First-principles data

Q: What does r²SCAN give for Mg4Pd7Pt (P-1)?
A: The mean atomic volume is 16 A^3/atom.

Q: What does r²SCAN give for CaHfRuO6 (P-31c)?
A: The mean atomic volume is 13 A^3/atom.

Q: What does r2SCAN+rVV10 give for Cs3Pd2Br7 (I4/mmm)?
A: The mean atomic volume is 32 A^3/atom.

Q: What does r²SCAN give for Li4AlOsO6 (C2)?
A: The mean atomic volume is 9 A^3/atom.

Q: What does optPBE-vdW give for BaSr3Cd4Bi4S2 (Amm2)?
A: The mean atomic volume is 33 A^3/atom.

Q: What does LDA give for Sc3LiAl2 (P4/mmm)?
A: The mean atomic volume is 19 A^3/atom.

Task: estimate the PET-MAD-S 1.6 (machine-learned potential) result for Au2Ag3 (R-3m).
Answer: mean atomic volume 18 A^3/atom

Q: What does PBEsol give for Mn2Fe3Co5 (P4/mmm)?
A: The mean atomic volume is 10 A^3/atom.